Computed values

* MnOs3Zr2 (space group R-3m, No. 166): r2SCAN L* (CIELAB colour) 83, a* (CIELAB colour) -1, b* value 3, C* (CIELAB color) 3
* TiO(SO4) (space group P212121): TASK calculated energy gap 3.47 eV
* Na2NpO6U (space group P21/c, No. 14): r2SCAN+U magnitude of the spin contribution to the uranium magnetic moment in the presence of SOC 0.83 μB, magnitude of the spin contribution to the neptunium magnetic moment in the presence of SOC 1.67 μB
* CoPrSb2 (space group P4/nmm, No. 129): r2SCAN average atomic basin volume of praseodymium from Bader analysis 21.2 Å^3, average atomic basin volume of cobalt from Bader analysis 14.6 Å^3, average atomic basin volume of antimony from Bader analysis 30.2 Å^3
* double perovskite Ba2MgMoO6, Nb dopant on a Mo site (NbMo): r2SCAN with HSE06 band edges zero-phonon line energy E_ZPL for capture of an electron by the defect with charge 0 2.59 eV, Franck–Condon shift for electron capture at charge 0 0.92 eV, ⟨ħω⟩ (e⁻ capture, initial q = 0) 51 meV, lower limit on the Huang–Rhys factor for electron capture by a center of charge 0 17.8, classical electron capture barrier for charge state 0 0.76 eV, photoluminescence peak energy for radiative recombination of a conduction-band electron with the defect in charge state 0 1.67 eV
* Co2Ge2Sn (space group P-3m1, No. 164): HSEsol average volume per atom 14.5 A^3/atom
* Bi3S6Sb (space group R-3m, No. 166), temperature: 900, bands: hse06, carriers: holes, doping: 19: AMSET without the carriers' screening of phonons (r2SCAN's bands fitted to HSE06's, with spin-orbit coupling) AMSET-predicted Seebeck coefficient α at n_h = 10¹⁹ cm⁻³ and T = 900 K -211 μV K⁻¹, AMSET power factor S²σ at optimal hole doping at 900 K 2.5 μW/(cm K²), AMSET best-axis power factor S²σ at optimal hole doping at 900 K 3.1 μW/(cm K²), p-type power factor anisotropy at 900 K (AMSET, best-axis peak over worst-axis value at the same doping) 2.3, dimensionless figure of merit at 900 K, optimized over hole concentration, for an assumed phonon thermal conductivity 0.21
* AgF6Li2Sc (space group R3, No. 146): r2SCAN enthalpy of formation -3.17 eV/atom
* NdTe3Ti (space group C2/m, No. 12): HSE06+D3 (remark: 4f moments left out; the magnetic order is undecided) maximum atomic magnetic moment μ_max 0.88 μB, spontaneous magnetization 0.00 T, E(lowest non-FM order) − E(FM) -1 meV per magnetic atom
* amorphous 89Ta2O5–11Sc2O3 (mol%): r2SCAN+rVV10 (remark: a learned potential made the glass) electronic contribution to the dielectric constant 4.26, ε_static 19.0
* SrMg3Au (space group P21/m): r2SCAN elastic stiffness constant C46 6.4 GPa
* Ca3PdSi3 (space group C2/m), spin-orbit: if heavy: r2SCAN with the coupling to phonons linear specific heat coefficient γ_el (r2SCAN, incl. any SOC correction) 6.81 mJ/(mol K²)